formula & space group & method & result \\
\hline
orthorhombic Cu₂In & Cmcm & DFT-PBEsol & unit cell volume 176.5 Å³; number of formula units Z 4 \\
tetragonal HgMnTe₂ & P4̄m2 & r2SCAN+rVV10 & unit-cell volume 130.4 Å³; number of formula units Z 1 \\
Al4SbBi3 & P-43m & DFT-PBEsol & unit cell volume 250.0 Å³; number of atoms in the cell 8 \\
monoclinic NaHP₂O₆ & C2/c & DFT-r2SCAN & unit cell volume 540.0 Å³; number of atoms in the cell 40 \\
orthorhombic Ca₄GaTaO₈ & Cmmm & MACE-MPA-0 (machine-learned potential) & volume of the unit cell (Z = 2) 369.7 Å³ \\
tetragonal CsSn₂Br₅ & I4/mcm & DFT-PBEsol & unit cell volume (Z = 4) 1060 Å³ \\
FeCo2B4 & Immm & PET-OMat-S (machine-learned potential) & unit cell volume (Z = 2) 106.6 Å³ \\
orthorhombic Sr₃C & Cmme & CHGNet 0.3.0 (machine-learned potential) & volume of the conventional unit cell 572.8 Å³; number of atoms in the cell 16 \\
cubic GeSnO₃ & Pm3̄m & PW91 & volume of the unit cell 66.42 Å³; number of atoms in the cell 5; volume per atom 13.28 Å³ \\
NaRb2TeF & P4/mmm & DFT-r2SCAN & unit cell volume (5 atoms) 150.7 Å³ \\
monoclinic InGa₅P₆ & Cm & GFN1-xTB (tight binding) & unit cell volume 550.0 Å³; number of formula units Z 2 \\
orthorhombic YAuAl₂ & Cmcm & SevenNet-l3i5 (machine-learned potential) & volume of the conventional unit cell (Z = 4) 315.0 Å³ \\